Simulation summary

We ran r2SCAN+DMFT at 600 K with a fixed double counting on Ti2Co2NiCuIn2 (P4/nmm, No. 129) (double counting: fixed, bands: r2scan, kelvin: 600) and found that its magnetic ions' share of the states at the poorer edge of the gap by DMFT, taken as 0 if there is no gap or a wide band sets it is 0.00 % and its electronic heat capacity coefficient by DMFT is 34.4 mJ/(mol K²).